Calculated properties

With PET-OMAD-S (machine-learned potential), we obtain for ordered Cs0.5Rb0.5Br [P4/mmm] a mean coefficient of linear thermal expansion at T = 300 K of 41.34 10⁻⁶/K, a Grüneisen coefficient at a temperature of 300 K of 1.629, a heat capacity at constant pressure (300 K) of 52.50 J/(mol K) and a standard entropy at 298.15 K of 114.42 J/(mol K).